First-principles data

formula, symmetry, functional, nearest neighbours (V–V) [Å], nearest neighbours (Nb–Nb) [Å], nearest neighbours (Nb–Pt) [Å]
Nb2VPt, P42/mmc, DFT (r2SCAN), 2.53, 2.54, 2.83